{"formula": "glassy Te-Ge-Se (31 at.% Ge and 13 at.% Se, balance Te)", "xc": "r2SCAN+rVV10", "remark": "a learned potential made the glass", "harmonic specific heat at 100 K [kJ/(kg K)]": 0.185, "harmonic specific heat at 150 K [kJ/(kg K)]": 0.210, "harmonic specific heat at 200 K [kJ/(kg K)]": 0.222, "harmonic specific heat at 250 K [kJ/(kg K)]": 0.228, "harmonic specific heat at 300 K [kJ/(kg K)]": 0.231, "harmonic specific heat at 400 K [kJ/(kg K)]": 0.234}
{"formula": "AsIrLa", "sg": "I41md, No. 109", "xc": "DFT-r2SCAN", "remark": "metallic, and in good metals electrons carry most of the heat", "electronic thermal conductivity from the Wiedemann–Franz law at 300 K [W/m-K]": 6.6, "B/G": 3.51, "longitudinal sound velocity v_L [km/s]": 4.12, "transverse acoustic velocity [km/s]": 1.87, "mean sound speed [km/s]": 2.11, "Debye temperature (Θ_D) [K]": 224, "minimum lattice thermal conductivity [W/m-K]": 0.55}
{"formula": "monoclinic TlAsS2(001) deposited on cubic CdS(100)", "xc": "r2SCAN+rVV10 with HSE06 band edges", "valence band offset ΔE_v (positive if lower in the substrate) [eV]": 0.25, "conduction band offset ΔE_c (positive if lower in the substrate) [eV]": 0.30}
{"formula": "HfRu4Zn2Ge", "sg": "P4/mmm", "xc": "DFT-r2SCAN", "germanium 4s occupation number per atom": 1.3, "Ge 4s-band center vs. E_F (occupied states) [eV]": -9.57, "germanium 4p occupation number per atom": 2.9, "Ge 4p-band center vs. E_F (occupied states) [eV]": -4.09}
{"formula": "Sc2Se3", "sg": "C2/m, No. 12", "case": "native Sc interstitial, under the most favorable growth conditions for the defect", "xc": "r2SCAN with HSE06 band edges", "remark": "further charges may be stable", "formation energy at the VBM for charge state +3 [eV]": -3.49, "formation energy at the VBM for charge state +2 [eV]": -2.20, "formation energy at the VBM for charge state +1 [eV]": -0.85, "formation energy at the VBM for charge state 0 [eV]": 0.54}
{"formula": "CdCl6CrCs2", "sg": "I4/mmm, No. 139", "xc": "DFT-HSE06", "computed smallest direct gap [eV]": 2.52}
{"formula": "Ba2ZnGe2OS6", "sg": "P-421m", "xc": "DFT-r2SCAN", "formation energy from the elements [eV atom⁻¹]": -1.47}
{"formula": "Y8Rh3Pt2", "sg": "Cmmm", "xc": "DFT-r2SCAN", "average partial charge on yttrium by Bader partitioning [e]": 1.53, "average partial charge on rhodium by Bader partitioning [e]": -2.22, "average partial charge on platinum by Bader partitioning [e]": -2.77}
{"formula": "AlPS4", "sg": "P222, No. 16", "xc": "GW (G0W0@r2SCAN)", "computed smallest direct gap [eV]": 4.97, "QP weight at the VBM": 0.78, "spectral weight of the quasiparticle peak at the CBM": 0.80}
{"formula": "Br3Cs3CuFr", "sg": "Amm2, No. 38", "xc": "DFT-PBEsol", "longitudinal acoustic velocity (polycrystalline average) [km/s]": 2.073, "shear sound speed (polycrystalline) [km/s]": 1.115, "Debye temperature from elastic wave velocities [K]": 102.5}
{"formula": "Mg4La5Y3", "sg": "I4/mmm", "xc": "DFT-r2SCAN", "formation energy from the elements [eV atom⁻¹]": -0.07}
{"formula": "ZrTiIr2", "sg": "Cmcm", "xc": "DFT-r2SCAN", "average partial charge on zirconium by Bader partitioning [e]": 1.73, "average partial charge on titanium by Bader partitioning [e]": 1.60, "average partial charge on iridium by Bader partitioning [e]": -1.67}
{"formula": "Au4Pd7Y", "sg": "P-1, No. 2", "xc": "DFT-r2SCAN", "bare plasma frequency ω_pl [eV]": 4.53, "Fermi velocity v_F (rms) [×10⁵ m/s]": 6.49, "ρλ [×10⁻¹⁶ Ω m²]": 16.4, "lowest free-carrier plasma energy [eV]": 3.70, "largest principal plasma frequency [eV]": 5.26, "figure of merit ρλ along the optimal transport axis [×10⁻¹⁶ Ω m²]": 12.6}
{"formula": "akimotoite (MgSiO3)", "sg": "R-3", "case": "Si vacancy, in the growth that favours it most", "xc": "r2SCAN with HSE06 band edges", "remark": "further charges may be stable", "ΔH_f (E_F = E_VBM + E_g/2) [eV]": 3.36}
{"formula": "BaO6PoTi", "sg": "P-31c, No. 163", "xc": "DFT-r2SCAN", "hole effective mass m_h* in the (001) plane [m_0]": 6.2, "hole effective mass along [001] [m_0]": 5.0}
{"formula": "VSbO5", "sg": "Cc", "xc": "r2SCANh", "volume per atom [Å³/atom]": 13.8}